Calculated properties

At the r2SCAN+U level, BaMoO3 in Fm-3m shows a computed least direct gap of 1.25 eV.
According to r2SCAN, of the electrons alone, at long wavelengths, monoclinic BiCdSe₂I in C2/m has a birefringence of 0.478 and a refractive index of 3.075.
According to r²SCAN, orthorhombic intermetallic HfPd in Pnma has a volume of 18.5 Å³/atom.
According to PBE0, zinc-blende CdTe in F4̄3m (biaxially strained by -1.2% in the (001) plane) has a computed band gap of 2.13 eV. In experiments on unstrained CdTe (F-43m), the band gap is 1.56 eV (bulk).
At the HSE level, MgO in Fm-3m (+6.75% shear strain between [001] and [110]) shows a computed band gap of 6.13 eV. Measurements on unstrained MgO (Fm-3m) find a band gap of 7.7 eV (direct, optical).
According to GGA-PBEsol, CuInSe2 in R-3m has a lowest optical phonon at the zone centre (negative if imaginary) of 62.97 cm⁻¹.
At the G0W0 with the Bethe-Salpeter equation (from r2SCAN) level, α-NaOH in Cmcm shows a computed optical gap by G0W0 and the Bethe-Salpeter equation of 5.60 eV, an energy of the lowest direct exciton by G0W0 and the Bethe-Salpeter equation of 5.60 eV and a computed binding energy of the exciton that the optical gap counts of 1.26 eV.
At the r2SCAN+U level, tetragonal Sr₂MnTiO₆ (strontium manganese titanium oxide) in P4/mmm shows a density of 5.43 g/cm³ and an energy above competing phases of 10 meV/atom.
According to GGA-PBE, tetragonal NaIr₄B₄ (sodium iridium boride) in P4₂/n has a density of 12.13 g/cm³, an energy above competing phases of -69 meV/atom, a cohesive energy of 6.46 eV/atom and a states at Fermi level of 0.41 per eV per atom.
At the r2SCAN+rVV10 level, Tl5(HPO3)(PO4) in P1 shows a net moment of 0.00 μB/atom.
At the r2SCAN+rVV10 level, cubic HgXe in Pm3̄m shows a density of 5.96 g/cm³, an energy above competing phases of 212 meV/atom and a cohesive energy of 0.25 eV/atom.
According to GW (G0W0@PBE), B1 RbBr ((001)-plane biaxial strain: +2%, cell clamped out of plane) has a computed smallest direct gap of 6.670 eV. Measurements on unstrained RbBr (Fm-3m) find a band gap of 7.7 eV (single crystal).